First-principles data

Ge3P4 (P-43m) was studied in r²SCAN+rVV10, where its magnetic moment equals 0.00 μB/formula unit.
Within HSE06, Rb2MnClF4 (P4/mmm) is found to have a magnetic moment of 0.00 μB/formula unit.
PtAg2H2 (Cmcm) was studied in r²SCAN+D4, where its magnetic moment equals 0.00 μB/formula unit.
MgIn4Te4 (R-3m) was studied in r²SCAN+rVV10, where its magnetic moment equals 0.00 μB/formula unit.
cubic ZrO2 (Fm-3m) was studied in r2SCAN, where its magnetic moment equals 0.00 μB/formula unit.
EuI3 (europium triiodide) (Cmcm) was studied in r²SCAN+rVV10, where its magnetic moment equals 6.17 μB/formula unit.
Within HSE06, In3GaO6 (Ia-3) is found to have a magnetic moment of 0.00 μB/formula unit.
CoZrRuO6 (P21) was studied in r²SCAN+U (remark: the magnetic order is undecided), where its magnetic moment equals 0.00 μB/formula unit.
Within vdW-DF3-opt2, alpha-zirconium chloronitride (Pmmn) is found to have a magnetic moment of 0.00 μB/formula unit.
Ba2Mn2SnP4 (P-4m2) was studied in r2SCAN, where its magnetic moment equals 0.00 μB/formula unit.
Within r²SCAN+U, Li5NiO4 (Pmmn) is found to have a magnetic moment of 0.00 μB/formula unit.
ZrReBe (Pnma) was studied in PBEsol, where its magnetic moment equals 0.00 μB/formula unit.